First-principles data

formula  symmetry  system  theory  adsorption energy of Cl by HSE06 [eV]
GaMg  I41/a  (100) facet  the study of adsorption in HSE06 (starting from r²SCAN's structures)  -1.742